Simulation summary

TaNb2WS8 (Imm2) / rev-vdW-DF2 / cell volume V (Z = 2): 457.2 Å³ / volume per atom: 19.05 Å³
CdZn4Se3Te2 (Cm, No. 8) / Stillinger-Weber (force field) / cell volume (20 atoms): 518.7 Å³
ordered Ta1.5Nb0.5C (P3m1, No. 156) / DFT (r2SCAN) / cell volume: 83.28 Å³ / number of atoms in the cell: 6 / volume per atom: 13.88 Å³
NaHg3 (Pm-3m) / DFT (r2SCAN) / cell volume (Z = 1): 100.1 Å³
Hg8MgCdSe8Te2 (C2, No. 5) / SOGGA11 / cell volume: 1333 Å³ / number of formula units Z: 2
ThCr2B6 (Immm) / DFT (PBEsol) / cell volume: 167.0 Å³ / number of formula units Z: 2
Zr2Pd4ZnAl (P-3m1, No. 164) / AM05 / unit cell volume (8 atoms): 133.3 Å³
LaPdPb (P63mc, No. 186) / optPBE-vdW / unit cell volume (Z = 2): 156.6 Å³ / volume per atom: 26.11 Å³
YPdAs (P63mc) / mBEEF / conventional cell volume (6 atoms): 119.5 Å³ / volume per atom: 19.92 Å³
Pb3ZnS3Te (R3m, No. 160) / hybrid DFT (HSE06) / cell volume V (hexagonal axes, 24 atoms): 700.8 Å³
Cs2RbKI4 (Pmm2, No. 25) / r²SCAN+rVV10 / unit cell volume: 347.8 Å³ / number of atoms in the cell: 8
SrBi5 (C2/m, No. 12) / DFT (PBEsol) / cell volume (12 atoms): 385.2 Å³